{"compound": "LuBiO4", "space_group": "No. 13", "method": "MACE-MPA-0 (machine-learned potential)", "formation energy [eV per atom]": -2.20}
{"compound": "SrSbAs", "space_group": "No. 63", "method": "PET-OMat-S (machine-learned potential)", "formation energy [eV per atom]": -0.73}
{"compound": "ZrAgZn11", "space_group": "No. 12", "method": "r²SCAN", "formation energy [eV per atom]": -0.13}
{"compound": "zircon LuVO4", "method": "BLYP", "formation energy [eV per atom]": -3.15}
{"compound": "AgCuAuBr4", "space_group": "No. 82", "method": "GGA-PBEsol", "formation energy [eV per atom]": -0.28}
{"compound": "HoRuSi2", "space_group": "P21/m", "method": "r²SCAN", "formation energy [eV per atom]": -0.89}
{"compound": "HfSnF6", "space_group": "C2/m", "method": "r²SCAN", "formation energy [eV per atom]": -3.38}
{"compound": "HoFe3Cu2", "space_group": "No. 191", "method": "BEEF-vdW", "formation energy [eV per atom]": 0.05}
{"compound": "C6H8As2O4S", "space_group": "No. 11", "method": "rVV10", "formation energy [eV per atom]": -0.26}
{"compound": "Nb4InGeN2", "space_group": "P-6m2", "method": "optB86b-vdW", "formation energy [eV per atom]": -0.76}
{"compound": "CaMgSe2", "space_group": "No. 123", "method": "MS2", "remark": "doubtful: it includes the strain energy of another functional's geometry", "formation energy [eV per atom]": -1.68}
{"compound": "H2HgF4", "space_group": "No. 12", "method": "rVV10", "formation energy [eV per atom]": -1.55}